Hf3 N5 Rb1 Ti1 (No. 166) / r2SCAN / magnetic moment: 0.00 μB per formula unit
Cs2 Cu1 S4 V1 (No. 70) / r²SCAN+rVV10 / magnetic moment: 0.00 μB per formula unit
F3 Nb2 O3 (No. 8) / r²SCAN+rVV10 / total magnetic moment: 0.00 μB/formula unit
Mn1 Ni1 O6 Sb1 (No. 65) / r2SCAN / magnetic moment per formula unit: 4.00 μB
NdPtSn (Pnma) / r2SCAN (remark: 4f moments left out) / magnetic moment per formula unit: 0.00 μB
Au1 P3 Pr2 (No. 62) / r2SCAN (remark: 4f moments left out) / total spin moment: 0.00 μB per formula unit
calcio-olivine (Ca2SiO4) / HSE06 / total magnetization: 0.00 μB per formula unit
In1 Mg1 Ni1 Pd1 (No. 216) / r2SCAN / magnetic moment per formula unit: 0.00 μB
Co3 La4 Ru1 Si4 (No. 115) / r2SCAN / total spin moment: 0.00 μB/formula unit
Mg1 Po1 (No. 186) / r2SCAN / total spin moment: 0.00 μB/formula unit
Cu8 Mn1 Nb4 O32 Sr8 Y3 (No. 1) / r²SCAN+U (remark: the magnetic order is undecided) / total spin moment: 4.00 μB per formula unit
MgAg2Zn (P4/mmm) / r2SCAN / magnetic moment per formula unit: 0.00 μB
Bi3 Gd1 O6 (No. 13) / r2SCAN / total spin moment: 0.00 μB/formula unit
Mn1 Ni2 Pd1 (No. 12) / PBEsol (remark: another spin order may be lower) / total spin moment per formula unit: 4.78 μB
Ce3 S8 Ti1 Tl3 (No. 166) / r²SCAN+rVV10 / net moment: 1.06 μB/formula unit
Ag1 In2 Mg1 (No. 139) / r2SCAN / total spin moment: 0.00 μB per formula unit
Cu1 La2 O6 V1 (No. 123) / WC (remark: another spin order may be lower) / total spin moment per formula unit: 0.79 μB
EuPb (P4/mmm) / r²SCAN+rVV10 / magnetic moment: 0.00 μB/formula unit
Fe2 K2 O5 Rb4 (No. 12) / r²SCAN+U / magnetic moment per formula unit: 0.00 μB
Cu2 F1 Nb7 O20 Tc1 (No. 8) / r²SCANh / total magnetic moment: 0.00 μB/formula unit
La1 O6 Ru2 Sr1 (No. 31) / r2SCAN / total spin moment: 3.0 μB/formula unit
BaTmCuS3 (Pnma) / r2SCAN (remark: 4f moments left out) / net moment: 0.00 μB/formula unit
Bi1 In1 (No. 225) / r²SCAN+rVV10 / net moment per formula unit: 0.00 μB
Ca4Cu3Zn5 (Pm) / r2SCAN / total magnetic moment per formula unit: 0.00 μB
YTaC2 (R-3m) / r²SCAN+rVV10 / net magnetic moment: 0.00 μB/formula unit
Au1 Cl6 Cs2 Mn1 (No. 164) / PBE (remark: another spin order may be lower) / magnetic moment: 4.00 μB per formula unit
ScMgAlC2 (P3m1) / r2SCAN / total magnetic moment per formula unit: 0.00 μB
DyBO3 (R-3c) / r2SCAN (remark: 4f moments left out) / magnetic moment: 0.00 μB/formula unit
Al1 B6 Fe4 (No. 65) / r2SCAN / total magnetization per formula unit: 8.64 μ_B
Os1 Se6 (No. 12) / r²SCAN+rVV10 / magnetic moment: 0.00 μB per formula unit
Mg1 Ni1 Pt2 (No. 139) / r2SCAN / magnetic moment: 1.4 μB per formula unit
F7 K1 Ni2 Rb2 (No. 139) / r2SCAN / total magnetization: 0.00 μB per formula unit